Computed values

Crystal; Symmetry; Method; Remark; Total magnetization [μB per formula unit]
MnScO3; P-1; r2SCAN+U+rVV10; -; 0.00
Au2Li; R-3m; DFT (r2SCAN); -; 0.00
LaP5; P2_1/m; DFT (r2SCAN); -; 0.00
TlKCs2Cl6; Fm-3m; r2SCAN+rVV10; -; 0.00
ScFeSr3O6; R-3c; r2SCAN+U; -; 0.00
Ni2S3O9; P6_3/m; PBE+U; -; 0.00
Al12Os3Ru; Pmm2; hybrid DFT (HSE06); -; 0.00
Pt3Pr7; P6_3mc; DFT (r2SCAN); 4f moments left out; 0.00
Zn7CuY16S32; P-43m; r2SCANh; the magnetic order is undecided; 1.00
CuNa2NiO4; P2/m; BEEF-vdW; -; 2.45
Zn2OS; P3; r2SCAN+rVV10; -; 0.00
Mo2ZnO4; P2; r2SCAN+U; -; 0.00